DFT results

| Formula | Symmetry | Functional | Result |
|---|---|---|---|
| RbK₂Bi | Fm3̄m | r2SCAN shifted to the HSE06 gap with spin–orbit coupling | n(0) 2.90; optical permittivity ε_opt 8.43; real refractive index (589 nm) 3.32; direct absorption edge (α = 1 μm⁻¹) 0.52 eV; calculated E_onset − E_g 0.10 eV; direct absorption edge (α = 10 μm⁻¹) 1.78 eV |
| platinum(IV) bromide | P2/c | r2SCAN+rVV10 shifted to the HSE06 gap | n(0) 2.73; optical permittivity ε_opt 7.45; real refractive index (589 nm) 3.76; birefringence in the long-wavelength limit 0.074; birefringence at a wavelength of 589 nm 0.501; direct absorption edge (α = 1 μm⁻¹) 2.00 eV |
| IrSCl | P3m1 | r2SCAN shifted to the HSE06 gap with spin–orbit coupling | n(0) 2.84; optical permittivity ε_opt 8.08; real refractive index (589 nm) 3.18; birefringence in the long-wavelength limit 0.583; birefringence at a wavelength of 589 nm 0.744; direct absorption edge (α = 1 μm⁻¹) 2.40 eV |
| ZnCoGeO₄ | Cmcm | r2SCAN+U shifted to the HSE06 gap | n(0) 1.94; optical permittivity ε_opt 3.75; real refractive index (589 nm) 1.98; birefringence in the long-wavelength limit 0.075; birefringence at a wavelength of 589 nm 0.077; constringence 28 |
| V4O3F9 | P1 | r2SCAN+U shifted to the HSE06 gap | n(0) 1.93; optical permittivity ε_opt 3.71; real refractive index (589 nm) 2.09; birefringence in the long-wavelength limit 0.293; birefringence at a wavelength of 589 nm 0.428; direct absorption edge (α = 1 μm⁻¹) 2.67 eV |
| NaVP2S6 | Fdd2 | r2SCAN shifted to the HSE06 gap | n(0) 2.17; optical permittivity ε_opt 4.71; real refractive index (589 nm) 2.30; birefringence in the long-wavelength limit 0.172; birefringence at a wavelength of 589 nm 0.214; direct absorption edge (α = 1 μm⁻¹) 2.43 eV |
| LiGeN | P6₃mc | r2SCAN+rVV10 shifted to the HSE06 gap | n(0) 2.64; optical permittivity ε_opt 6.98; real refractive index (589 nm) 2.88; birefringence in the long-wavelength limit 0.337; birefringence at a wavelength of 589 nm 0.454; direct absorption edge (α = 1 μm⁻¹) 3.15 eV |
| K₂NaH₂IO₆·4H₂O | P1̄ | r2SCAN+rVV10 shifted to the HSE06 gap | n(0) 1.59; optical permittivity ε_opt 2.53; real refractive index (589 nm) 1.61; birefringence in the long-wavelength limit 0.030; birefringence at a wavelength of 589 nm 0.031; constringence 55 |